At the r2SCAN+U level, Mn(VO)₂(PO₄)₂·4H₂O in I4/m, #87 shows a me* in the ab plane of 46 mₑ and an electron mass parallel to the c-axis of 16 mₑ.